1. SrHgO2 (No. 166), (0001) biaxial strain, ε = +0.75%: r²SCAN strain normal to the (0001) plane -0.376 %
2. ScAuGe (No. 186), (0001) biaxial strain, ε = -3%: GGA-PBEsol strain normal to the (0001) plane 2.709 %